Values from experiment

## Tb (hcp (A3), P63/mmc, 2 atoms per cell)
Experimental results
unit cell volume: 63.64 Å³, or 31.82 Å³ per atom

## FeF2 (rutile, P42/mnm, Z = 2)
Experimental results
unit cell volume: 72.33 Å³, or 12.06 Å³ per atom